DFT results

At the r2SCAN level, tetragonal In-Sn compound InSn in No. 123 shows a conventional cell volume of 54.12 Å³ and a number of atoms in the cell of 2.